First-principles data

Compound & Space group & System & Functional & Remark & Result \\
\hline
MgCd$_{3}$Se$_{4}$ (magnesium cadmium selenide) & P$\bar{4}$3m & Se antisite on the Cd site & r²SCAN+rVV10 with HSE06 band edges & - & zero-phonon line (ZPL) for electron capture at q = +1 1.39 eV; Franck–Condon shift for electron capture at charge +1 0.60 eV; ⟨ħω⟩ (e⁻ capture, initial q = +1) 20 meV; classical nonradiative multiphonon (NMP) barrier for electron capture in charge state +1 0.26 eV; luminescence band maximum for radiative capture of an electron by the defect with charge +1 0.79 eV; PL FWHM (300 K, electron capture, initial charge +1) 0.42 eV \\
BaKO$_{7}$Si$_{2}$Y & P2$_{1}$/c & K-site vacancy & r²SCAN with HSE06 band edges & further charges may be stable & zero-phonon line (ZPL) for electron capture at q = 0 5.10 eV; Franck–Condon shift for electron capture at charge 0 1.43 eV; ⟨ħω⟩ (e⁻ capture, initial q = 0) 67 meV; lower bound on the Huang–Rhys factor S for electron capture in charge state 0 21.3; classical nonradiative multiphonon (NMP) barrier for electron capture in charge state 0 2.34 eV; luminescence band maximum for radiative capture of an electron by the defect with charge 0 3.66 eV \\